Computed values

[PBEsol+DMFT at 600 K with a fixed double counting, paramagnetic] cubic Fe1 Ge1 Ir1 in F-43m, double counting: fixed, kelvin: 600: paramagnetic DMFT band gap = 0.0 eV, largest long-lived local moment along one axis in paramagnetic DMFT = 2.5 Bohr magnetons, largest equal-time local moment ⟨m_z²⟩^(1/2) from dynamical mean-field theory (DMFT) = 2.73 Bohr magnetons
[PBEsol+DMFT at 600 K with a fixed double counting, paramagnetic] orthorhombic Co2 Cu1 S3 in Imm2, double counting: fixed, kelvin: 600: paramagnetic DMFT band gap = 0.0 eV, correlation-induced mass enhancement calculated with DMFT = 2.3, Sommerfeld parameter γ per f.u. in dynamical mean-field theory (DMFT) = 30.0 mJ/(mol K²), largest long-lived local moment along one axis in paramagnetic DMFT = 1.0 Bohr magnetons, largest equal-time local moment ⟨m_z²⟩^(1/2) from dynamical mean-field theory (DMFT) = 1.80 Bohr magnetons
[PBEsol+DMFT at 600 K with U = 4.2 eV, paramagnetic] cubic Ag1 Cr1 Cs2 I6 in Fm-3m, u: 4.2, double counting: following, kelvin: 600: paramagnetic DMFT band gap = 0.7 eV, largest long-lived local moment along one axis in paramagnetic DMFT = 3.5 Bohr magnetons, largest equal-time local moment ⟨m_z²⟩^(1/2) from dynamical mean-field theory (DMFT) = 3.65 Bohr magnetons
[PBEsol+DMFT at 600 K with a fixed double counting, paramagnetic] monoclinic Ni2 Se4 V1 in Cm, double counting: fixed, kelvin: 600: paramagnetic DMFT band gap = 0.0 eV, correlation-induced mass enhancement calculated with DMFT = 1.9, Sommerfeld parameter γ per f.u. in dynamical mean-field theory (DMFT) = 30.5 mJ/(mol K²), largest long-lived local moment along one axis in paramagnetic DMFT = 1.1 Bohr magnetons, largest equal-time local moment ⟨m_z²⟩^(1/2) from dynamical mean-field theory (DMFT) = 2.11 Bohr magnetons
[PBEsol+DMFT at 600 K, paramagnetic] Cs2NiO3 in Cmcm, double counting: following, kelvin: 600: paramagnetic DMFT band gap = 0.0 eV, largest long-lived local moment along one axis in paramagnetic DMFT = 0.5 Bohr magnetons, largest equal-time local moment ⟨m_z²⟩^(1/2) from dynamical mean-field theory (DMFT) = 1.43 Bohr magnetons
[PBEsol+DMFT at 600 K with a fixed double counting, paramagnetic] orthorhombic Mn1 Ti1 V1 in Imma, double counting: fixed, kelvin: 600: paramagnetic DMFT band gap = 0.0 eV, correlation-induced mass enhancement calculated with DMFT = 1.2, Sommerfeld parameter γ per f.u. in dynamical mean-field theory (DMFT) = 5.0 mJ/(mol K²), largest long-lived local moment along one axis in paramagnetic DMFT = 0.1 Bohr magnetons, largest equal-time local moment ⟨m_z²⟩^(1/2) from dynamical mean-field theory (DMFT) = 1.98 Bohr magnetons
[PBEsol+DMFT at 600 K, paramagnetic] hexagonal Cr1 Mn2 Se3 in P63/mcm, double counting: following, kelvin: 600: paramagnetic DMFT band gap = 0.0 eV, largest long-lived local moment along one axis in paramagnetic DMFT = 4.7 Bohr magnetons, largest equal-time local moment ⟨m_z²⟩^(1/2) from dynamical mean-field theory (DMFT) = 4.75 Bohr magnetons
[PBEsol+DMFT at 600 K with a fixed double counting, paramagnetic] tetragonal Lu2 Mn3 Si5 in P4/mnc, double counting: fixed, kelvin: 600: paramagnetic DMFT band gap = 0.0 eV, correlation-induced mass enhancement calculated with DMFT = 2.2, Sommerfeld parameter γ per f.u. in dynamical mean-field theory (DMFT) = 52.8 mJ/(mol K²), largest long-lived local moment along one axis in paramagnetic DMFT = 1.1 Bohr magnetons, largest equal-time local moment ⟨m_z²⟩^(1/2) from dynamical mean-field theory (DMFT) = 2.20 Bohr magnetons
[PBEsol+DMFT at 600 K, paramagnetic] rhombohedral Ac1 La1 Mn2 O6 in R32, double counting: following, kelvin: 600: paramagnetic DMFT band gap = 0.0 eV, largest long-lived local moment along one axis in paramagnetic DMFT = 3.9 Bohr magnetons, largest equal-time local moment ⟨m_z²⟩^(1/2) from dynamical mean-field theory (DMFT) = 4.00 Bohr magnetons
[PBEsol+DMFT at 600 K with a fixed double counting, paramagnetic] CoPdHg8 in Pm-3m, double counting: fixed, kelvin: 600: paramagnetic DMFT band gap = 0.0 eV, correlation-induced mass enhancement calculated with DMFT = 1.3, Sommerfeld parameter γ per f.u. in dynamical mean-field theory (DMFT) = 13.5 mJ/(mol K²), largest long-lived local moment along one axis in paramagnetic DMFT = 0.3 Bohr magnetons, largest equal-time local moment ⟨m_z²⟩^(1/2) from dynamical mean-field theory (DMFT) = 1.38 Bohr magnetons
[PBEsol+DMFT at 600 K, paramagnetic] Na5Lu3Fe2O10 in C2/m, double counting: following, kelvin: 600: paramagnetic DMFT band gap = 4.5 eV, largest long-lived local moment along one axis in paramagnetic DMFT = 4.7 Bohr magnetons, largest equal-time local moment ⟨m_z²⟩^(1/2) from dynamical mean-field theory (DMFT) = 4.77 Bohr magnetons
[PBEsol+DMFT at 600 K with U = 6.5 eV, paramagnetic] Cr2O3 in R-3c, u: 6.5, double counting: following, kelvin: 600: paramagnetic DMFT band gap = 2.4 eV, largest long-lived local moment along one axis in paramagnetic DMFT = 2.9 Bohr magnetons, largest equal-time local moment ⟨m_z²⟩^(1/2) from dynamical mean-field theory (DMFT) = 3.05 Bohr magnetons; vs expt.: Cr2O3 (eskolaite, R-3c): band gap = 3.5 eV
[PBEsol+DMFT at 600 K with no U on the anions, paramagnetic] cubic Ba1 O3 Tc1 in Pm-3m, double counting: following, kelvin: 600: paramagnetic DMFT band gap = 0.0 eV, correlation-induced mass enhancement calculated with DMFT = 1.8, Sommerfeld parameter γ per f.u. in dynamical mean-field theory (DMFT) = 14.8 mJ/(mol K²), largest long-lived local moment along one axis in paramagnetic DMFT = 0.9 Bohr magnetons, largest equal-time local moment ⟨m_z²⟩^(1/2) from dynamical mean-field theory (DMFT) = 1.85 Bohr magnetons
[PBEsol+DMFT at 600 K, paramagnetic] tetragonal La1 O4 Pd2 in I41/a, double counting: following, kelvin: 600: paramagnetic DMFT band gap = 0.0 eV, correlation-induced mass enhancement calculated with DMFT = 1.3, Sommerfeld parameter γ per f.u. in dynamical mean-field theory (DMFT) = 3.5 mJ/(mol K²), largest long-lived local moment along one axis in paramagnetic DMFT = 0.1 Bohr magnetons, largest equal-time local moment ⟨m_z²⟩^(1/2) from dynamical mean-field theory (DMFT) = 1.04 Bohr magnetons
[PBEsol+DMFT at 600 K with a fixed double counting, paramagnetic] Ti5V2Re in I4/mmm, double counting: fixed, kelvin: 600: paramagnetic DMFT band gap = 0.0 eV, correlation-induced mass enhancement calculated with DMFT = 1.7, Sommerfeld parameter γ per f.u. in dynamical mean-field theory (DMFT) = 65.2 mJ/(mol K²), largest long-lived local moment along one axis in paramagnetic DMFT = 1.3 Bohr magnetons, largest equal-time local moment ⟨m_z²⟩^(1/2) from dynamical mean-field theory (DMFT) = 2.29 Bohr magnetons
[PBEsol+DMFT at 600 K, paramagnetic] perovskite MnVO3, double counting: following, kelvin: 600: paramagnetic DMFT band gap = 0.0 eV, largest long-lived local moment along one axis in paramagnetic DMFT = 4.8 Bohr magnetons, largest equal-time local moment ⟨m_z²⟩^(1/2) from dynamical mean-field theory (DMFT) = 4.84 Bohr magnetons